Tl2AgSrBr5 [No. 36] | r2SCAN+rVV10 | unit-cell volume (36 atoms) 1149 Å³
SrFeAsO [No. 11] | r2SCAN | unit-cell volume 848.6 Å³ | number of atoms in the cell 48
zinc-blende GaSb [F-43m] | PBE+D3(BJ) | unit-cell volume (Z = 4) 233.8 Å³ | volume per atom 29.23 Å³
Bi2TiCrO8 [No. 82] | PBE (remark: doubtful) | unit-cell volume (24 atoms) 317.5 Å³